| compound | symmetry | case | theory | computed minimum direct band gap [eV] |
|---|---|---|---|---|
| C18H4I4N4S4 | P-1, #2 | - | LDA | 1.383 |
| LiZrPtIn | F-43m | +1% biaxial strain in the (001) plane | r²SCAN | 1.795 |
| Mg2NbN3 | C2/c | - | revM06 | 4.926 |
| Mg2CdZnSe4 | P-4m2 | - | DSH | 3.338 |
| Y2Si2S7 | C2/m, #12 | - | r²SCAN | 2.307 |
| TaRb2FrO4 | I-42m, #121 | in the FrK2TaO4 lattice | r²SCAN | 4.225 |
| BiLi9Sb2 | Immm, #71 | - | DD-r²SCANH | 1.575 |
| wurtzite germanium carbide | - | -2.25% equibiaxial strain in (0001), other strain components zero | HSE06@PBE | 4.675 |